Computed values

| formula | symmetry | system | method | median mean free path (MFP) of heat-conducting phonons [nm] | median phonon group velocity (heat-carrying modes) [km/s] | median τph (heat carriers) [ps] |
|---|---|---|---|---|---|---|
| ordered TiGe1.5Si0.5 | C2221, No. 20 | 300 K | DFT-r2SCAN | 87 | 3.4 | 23 |
| Al1 Ge1 P1 | P3m1, No. 156 | 600 K | DFT-r2SCAN | 67 | 3.3 | 21 |
| Ba2MnS3 | Pnma | at 300 K | r2SCAN+rVV10 | 42 | 2.2 | 15 |
| Ca1 Se6 Sr5 | C2/m, No. 12 | 600 K | r2SCAN+rVV10 | 18 | 2.2 | 8.0 |